Calculated properties

| compound | symmetry | system | method | charge gap of the paramagnetic DMFT solution [eV] | mass enhancement m*/m from DFT+DMFT | DMFT-calculated electronic heat capacity coefficient per f.u. [mJ/(mol K²)] | largest dynamically screened local magnetic moment along a single axis in the paramagnetic phase (DMFT) [μB] | largest instantaneous local magnetic moment along one axis from DMFT [μB] |
|---|---|---|---|---|---|---|---|---|
| Be<sub>3</sub>Ni<sub>2</sub>B | P6<sub>3</sub>/mmc | double counting: fixed, kelvin: 600 | PBEsol+DMFT at 600 K with a fixed double counting, paramagnetic | 0.0 | 1.20 | 5.2 | 0.00 | 0.97 |